First-principles data

We ran r²SCAN on tetragonal OsK2O2Cl4 (space group I4/mmm) and found that its calculated density is 3.44 g/cm³, its formation energy with respect to competing phases is 14 meV per atom and its energy of cohesion is 3.78 eV atom⁻¹. As measured, it has a density of 3.4 g/cm³ (tetragonal, single crystal).
When tetragonal BeNi2Y2Ge2 (space group I4/mmm) is calculated with r2SCAN+rVV10, the calculated density is 6.38 g/cm³, the formation energy with respect to competing phases is 305 meV per atom, the energy of cohesion is 4.84 eV atom⁻¹ and the density of states at the Fermi energy is 0.36 per eV per atom.
When tetragonal U2MnO2Se3 (space group I4/mmm) is calculated with r²SCAN, the calculated density is 8.62 g/cm³, the energy of cohesion is 5.65 eV atom⁻¹ and the density of states at the Fermi energy is 0.43 per eV per atom.
When monoclinic GdCs5O4 (space group Cm) is calculated with r²SCAN, the calculated density is 5.05 g/cm³, the formation energy with respect to competing phases is -4 meV per atom and the energy of cohesion is 3.68 eV atom⁻¹.
We ran r2SCAN+U on orthorhombic PaScCeO6 (space group Cmcm) and found that its calculated density is 7.62 g/cm³ and its formation energy with respect to competing phases is 27 meV per atom.
When trigonal ZrBe2N2 (space group P-3m1) is calculated with r2SCAN+rVV10, the calculated density is 5.37 g/cm³, the formation energy with respect to competing phases is 181 meV per atom, the energy of cohesion is 5.94 eV atom⁻¹ and the density of states at the Fermi energy is 0.12 per eV per atom.
When tetragonal Cs2CaO4 (space group I41/amd) is calculated with r²SCAN, the calculated density is 4.56 g/cm³, the formation energy with respect to competing phases is 205 meV per atom and the energy of cohesion is 3.55 eV atom⁻¹.
We ran r²SCAN on trigonal Gd2AsF3 (space group P-3m1) and found that its calculated density is 7.87 g/cm³, its formation energy with respect to competing phases is 132 meV per atom and its energy of cohesion is 5.65 eV atom⁻¹.
We ran r2SCAN+rVV10 on tetragonal GaRh2NaAs (space group I4mm) and found that its calculated density is 7.13 g/cm³, its formation energy with respect to competing phases is 76 meV per atom, its energy of cohesion is 4.34 eV atom⁻¹ and its density of states at the Fermi energy is 0.42 per eV per atom.
We ran r2SCAN+D4 on monoclinic NbS2Cl2 (space group C2/m) and found that its calculated density is 3.44 g/cm³ and its formation energy with respect to competing phases is -49 meV per atom. Experimentally, NbS2Cl2 (C2/m) has a density of 3.45 g/cm³ (monoclinic, X-ray density).
We ran r2SCAN+rVV10 on orthorhombic Os4LaNaP4 (space group Cmmm) and found that its calculated density is 10.18 g/cm³, its formation energy with respect to competing phases is 45 meV per atom, its energy of cohesion is 6.02 eV atom⁻¹ and its density of states at the Fermi energy is 0.35 per eV per atom.
When monoclinic VMnO4 (space group Cm) is calculated with r2SCAN+U, the calculated density is 4.47 g/cm³ and the formation energy with respect to competing phases is 39 meV per atom.
When HoFeO3 (space group Pnma) is calculated with r2SCAN+U, the calculated density is 8.01 g/cm³ and the formation energy with respect to competing phases is -20 meV per atom. Measurements on it find a density of 7.956 g/cm³ (single crystal, X-ray density, X-ray diffraction).
We ran r2SCAN+rVV10 on KMoO2(AsO4) (space group P-1) and found that its calculated density is 4.04 g/cm³ and its energy of cohesion is 4.92 eV atom⁻¹.
When La2O2Te (space group P-3m1) is calculated with PBE, the calculated density is 6.38 g/cm³ and the energy of cohesion is 6.33 eV atom⁻¹.
When rocksalt EuSe is calculated with PBE, the calculated density is 6.73 g/cm³, the formation energy with respect to competing phases is -468 meV per atom, the energy of cohesion is 4.33 eV atom⁻¹ and the density of states at the Fermi energy is 0.41 per eV per atom. Experimentally, it has a density of 6.45 g/cm³ (halite) and a cohesive energy of 861.8 kJ/mol (atomisation enthalpy at 298.15 K, weighted average of three measurements, Knudsen effusion mass spectrometry).
We ran r²SCAN on Sr4Co2Ti2O11 (space group I4/mmm) and found that its calculated density is 5.40 g/cm³ and its energy of cohesion is 5.77 eV atom⁻¹.
When monoclinic Cu2NaKO4 (space group P2/m) is calculated with r2SCAN+rVV10, the calculated density is 4.22 g/cm³, the formation energy with respect to competing phases is 31 meV per atom and the energy of cohesion is 3.87 eV atom⁻¹.
When monoclinic Na2B4O10C2 (space group Pm) is calculated with r²SCAN, the calculated density is 1.66 g/cm³ and the energy of cohesion is 6.01 eV atom⁻¹.
When orthorhombic CrCs2As2 (space group Amm2) is calculated with r2SCAN+rVV10, the calculated density is 4.57 g/cm³ and the energy of cohesion is 2.82 eV atom⁻¹.
When orthorhombic RuCr (space group Cmcm) is calculated with r²SCAN, the calculated density is 9.35 g/cm³, the formation energy with respect to competing phases is 161 meV per atom, the energy of cohesion is 4.73 eV atom⁻¹ and the density of states at the Fermi energy is 0.90 per eV per atom.
When orthorhombic CaSO4 (space group I222) is calculated with r²SCAN, the calculated density is 2.69 g/cm³, the formation energy with respect to competing phases is 18 meV per atom and the energy of cohesion is 5.11 eV atom⁻¹. Experimentally, CaSO4 (Cmcm) has a cohesive energy of 2887.8 kJ/mol, or 4.9883 eV per atom (298.15 K, enthalpy of atomisation at 298 K). Experimentally, CaSO4 (anhydrite, Cmcm) has a density of 2.98 g/cm³.
When cubic Cu3TlO4 (space group Fm-3m) is calculated with r2SCAN+rVV10, the calculated density is 7.74 g/cm³, the formation energy with respect to competing phases is 75 meV per atom, the energy of cohesion is 3.99 eV atom⁻¹ and the density of states at the Fermi energy is 0.14 per eV per atom.
When triclinic Mn6Ni5K6O23 (space group P-1) is calculated with r2SCAN+U, the calculated density is 4.03 g/cm³.